Within derived from AMSET without the carriers' screening of phonons (r2SCAN's bands fitted to HSE06's, with spin-orbit coupling), and from the phonons' Boltzmann equation (r2SCAN+rVV10), the magnesium indium selenide Mg3In2Se6 (R3, #146) is found to have a peak n-type ZT at 900 K with the lattice thermal conductivity scaled from 300 K of 0.262. A (1 0 0) slab of lead oxide Pb3O4 (Pbam, #55) (17.0 Å film) was studied in DFT-HSE06, where its calculated minimum vertical band gap equals 2.560 eV.